Simulation summary

r2SCAN+rVV10 run on monoclinic CoMoNb (space group Cm, No. 8) finished: unit cell volume (Z = 8) = 349.1 Å³, volume per atom = 14.54 Å³
PBE+D3(BJ) run on InGaSSe (space group R3m) finished: unit cell volume (hexagonal axes, 12 atoms) = 302.8 Å³